Simulation summary

crystal & symmetry & functional & result \\
\hline
LaSeTeY & R3m, No. 160 & vdW-DF3-opt2 & cell volume V (hexagonal axes, Z = 3) 339.3 Å³; volume per atom 28.28 Å³ \\
Hf2Pd & I4/mmm & CHGNet 0.3.0 (machine-learned potential) & unit cell volume (Z = 2) 117.8 Å³ \\
MnAlO3 & P-1 & SevenNet-l3i5 (machine-learned potential) & cell volume (10 atoms) 97.92 Å³ \\
O$_6$SeTe & R$\bar{3}$, No. 148 & rev-vdW-DF2 & cell volume (hexagonal axes) 267.2 Å³; number of formula units Z 3; volume per atom 11.13 Å³ \\
AlGaPSb & Pmm2, No. 25 & rev-vdW-DF2 & unit cell volume 100.4 Å³; number of formula units Z 1 \\
B$_2$LuO$_6$Sc & R$\bar{3}$, No. 148 & MACE-MPA-0 (machine-learned potential) & cell volume V (hexagonal axes, 30 atoms) 323.4 Å³ \\
BaCa4Mg & P4/mmm & WC & volume of the unit cell (6 atoms) 241.1 Å³ \\
ordered CdSe$_{0.5}$S$_{0.5}$ & Cm, No. 8 & PET-OMAD-S (machine-learned potential) & unit-cell volume 422.3 Å³; number of atoms in the cell 16; volume per atom 26.40 Å³ \\
SnGe7 & R3 & DFT-r2SCAN & cell volume (hexagonal axes, 24 atoms) 536.9 Å³ \\
TaV3Ge8 & Immm & PET-OMat-S (machine-learned potential) & unit-cell volume 368.3 Å³; number of formula units Z 2 \\
V5Ru4Co & P4/mmm & DFT-r2SCAN & unit-cell volume (Z = 1) 132.3 Å³ \\
C$_{12}$P$_2$Y$_3$ & P$\bar{3}$m1, No. 164 & rev-vdW-DF2 & cell volume V 213.9 Å³; number of atoms in the cell 17; volume per atom 12.58 Å³ \\